| compound | functional | result |
|---|---|---|
| Pm-3m YAg(100) on Pm-3m PbTiO3(100) | r2SCAN+rVV10 | minimum distance across the interface d_min 2.26 Å; dipole potential step across the interface -0.133 eV |
| tantalum nitride (11-20) [P-62m] on barium stannate (100) [Pm-3m] | r2SCAN+rVV10 | minimum distance across the interface d_min 2.09 Å |